First-principles data

With DFT (r2SCAN), we obtain for 2H-AgGaO2 (P63/mmc) a r2SCAN Eg w/o SOC of 1.13 eV. In experiments on AgGaO2 (β, cristobalite type), the band gap is 2.18 eV. With DFT (r2SCAN), we obtain for Tl2HAsO4 (P1) a r2SCAN Eg w/o SOC of 3.02 eV.